Computed values

We ran phonons alone in r²SCAN, at 300 K on Y4N3 (space group R-3m) and found that its mean free path of electrons at 300 K in r2SCAN, with any correction for spin-orbit coupling is 10.9 nm and its phonon-limited resistivity at 300 K in r2SCAN, with any correction for spin-orbit coupling is 29.69 μΩ cm.